At the r2SCAN+rVV10 level, PrKSiS4 (space group #4) (remark: 4f levels left out) shows an energy above hull of 0.0 meV/atom and a density of 3.17 g/cm³. Experiment gives PrKSiS4 (monoclinic) a density of 3.161 g/cm³ (single crystal, X-ray density).
At the DFT (r2SCAN) level, MgCaSr2 (space group #99) shows an energy above hull of 38 meV/atom, a cohesive energy of 1.86 eV/atom and a density of 2.28 g/cm³.